Computed values

[HSEsol] monoclinic Ag2TeSeS2 (Cc, monoclinic): average volume per atom = 23 Å^3/atom
[r²SCAN+rVV10] monoclinic NaCaScBr6 (Cc, monoclinic): magnetic moment per atom = 0.0 μB/atom
[r²SCAN+rVV10] rhombohedral GdOCl (R-3m, rhombohedral): area-normalized exfoliation energy = 13.0 meV Å⁻², exfoliation energy per unit area without the van der Waals term = 1.6 meV Å⁻²
[SevenNet-l3i5 (machine-learned potential)] rock-salt CdS (Fm-3m, cubic), Au_Cd, 1 out of 16: substitution energy E_sub = 1.5 eV
[r²SCAN+rVV10] tetragonal BaBiSb2 (P4/mmm, tetragonal): D_calc = 7.79 g cm⁻³, energy relative to the most stable decomposition products = 151 meV/atom, E_coh = 3.12 eV per atom, density of states at the Fermi level = 0.51 per eV per atom
[GW (G₀W₀@PBEsol)] MoSi2-type OsAl2, (110) in-plane biaxial strain of +1%, no out-of-plane cell relaxation: theoretical minimum vertical band gap = 1.821 eV
[hybrid DFT (HSE06)] trigonal K2PtC2 (P-3m1, trigonal): theoretical bandgap = 1.5 eV
[DFT (PBEsol)] SrThAu2Ge2 (P-3m1): enthalpy of formation = -0.8 eV per atom
[DFT (PBEsol)] tetragonal Ta3Ru2Ga (P4/mmm, tetragonal): electron-phonon resistivity at 300 K = 51 μΩ cm
[DFT (r2SCAN)] Cu2HgSiSe4 (I-42m): electron effective mass m* = 0.08 m_0
[optB86b-vdW] tetragonal TlGaS2 (I4/mcm, tetragonal): magnetic moment per atom = 0.0 μB/atom
[DFT (PBEsol)] hexagonal NbB2, +1% strain applied along the [0001] axis: ab-plane ρ × λ = 5.965 10⁻¹⁶ Ω m², ρ × λ parallel to the c axis = 6.000 10⁻¹⁶ Ω m², E_strain = 1.040 meV/atom, axial stress under uniaxial loading (tensile positive) = 3.760 GPa